DFT results

r2SCAN+U predicts that Sr₃LaCu₄O₈ (space group Pmc2₁) has a number of electrons in occupied 2p states per O atom of 5.2 and a mean energy of the filled oxygen 2p states measured from the valence band edge of -2.68 eV.
r2SCAN predicts that Ni₂Pd₅Cu₄Au (space group P-3m1) has a bulk modulus B of 171 GPa.
LDA gives ordered In₀.₈Al₀.₂P₀.₆Sb₀.₂As₀.₂ (space group Cm) a calculated band-gap energy of 0.0 eV.
r2SCAN and r2SCAN+rVV10 predicts that Rb₃NbS₄ (space group Pnma) has a maximum polar-mode LO frequency ωLO of 467 1/cm.
r2SCAN+rVV10 gives monoclinic ZrO₂(11-1) covered by tetragonal NbP(001) a d_min (film–substrate) of 2.11 angstrom.
HSE06+SOC gives electrons in the conduction band of GeF₂ (germanium difluoride) (space group P2₁2₁2₁) a largest ratio of power factor to scattering time at room temperature of 13 ×10¹⁰ W/(m K² s), a largest ratio of power factor to scattering time at 600 K of 38 ×10¹⁰ W/(m K² s) and a largest ratio of power factor to scattering time at 900 K of 59 ×10¹⁰ W/(m K² s).
r2SCAN predicts that Y₅AuZn₄ (space group P4/mmm) has an Y 4d projected DOS at the Fermi level (states/eV per Y atom) of 1.22, an Au 5d projected DOS at the Fermi level (states/eV per Au atom) of 0.064 and a Zn 3d projected DOS at the Fermi level (states/eV per Zn atom) of 0.022.
PET-OMat-S (machine-learned potential) predicts that Mo₂FeGaN (space group P4/mmm) has a volume of 13 A^3/atom.
r2SCAN+rVV10 gives C₁₁H₁₇CoNO₇S₂ (space group C2/c) a net spin moment of 0.1 Bohr magnetons per atom.
r2SCAN+rVV10 gives Y₃Te₂S₂ (space group C2/m) an imaginary part of the interband dielectric function at 0.5 eV of 9.4, an imaginary part of the interband dielectric function at 0.75 eV of 4.5, an imaginary part of the interband dielectric function at 1 eV of 2.5, an imaginary part of the interband dielectric function at 1.25 eV of 3.3, an imaginary part of the interband dielectric function at 1.5 eV of 2.3 and an imaginary part of the interband dielectric function at 2 eV of 1.0.
r2SCAN shifted to the HSE06 gap predicts that Mg₃NF₃ (space group Pm-3m) has a RI (long-wavelength limit) of 1.60, an ion-clamped dielectric constant of 2.55, an optical constant n at 589 nm of 1.61, an Abbe number Vd of 52, a threshold energy for direct absorption of 1 per micrometer of 5.37 eV and a calculated onset energy in excess of the band gap Eg of 0.01 eV.
r2SCAN gives MnNiAl₂ (space group R-3m) a crystal density of 5.45 g/cc, an energy above the convex hull of competing phases of 50 meV/atom, an energy of cohesion of 4.22 eV per atom and a total DOS at the Fermi energy of 0.46 per eV per atom.
r2SCAN predicts that Ti2MoCo (space group Fm-3m) has a magnetic polarization J of 0.035 T and a spin polarization at the Fermi level of -38 %.
HSE06+SOC gives Ba₃Cd₂Sb₄ (space group C2/m) an intrinsic Seebeck coefficient along the direction of highest electrical conductivity at room temperature of -46 uV/K, an intrinsic Seebeck coefficient along the direction of highest electrical conductivity at 600 K of -67 uV/K, an intrinsic Seebeck coefficient along the direction of highest electrical conductivity at 900 K of -79 uV/K, an undoped Seebeck coefficient along the second-best conducting direction at room temperature of -2 uV/K, an undoped Seebeck coefficient along the second-best conducting direction at 600 K of 41 uV/K and an undoped Seebeck coefficient along the second-best conducting direction at 900 K of 58 uV/K.
vdW-DF2 gives rock-salt RbI (space group Fm-3m) a bulk modulus B of 12 GPa. As measured, it has a bulk modulus of 10.52 GPa (rock salt, single crystal, 295 K, isothermal, ultrasonic pulse).
r2SCAN+SOC predicts that Hf₂FeP₂ (space group P6₃/mmc) has a m_orb(Hf) for M ∥ c of -0.001 μB, a m_orb(Fe) for M ∥ c of 0.066 μB, an orbital moment μL of Hf for spins parallel to the a axis of 0.002 μB and an orbital moment μL of Fe for spins parallel to the a axis of 0.072 μB.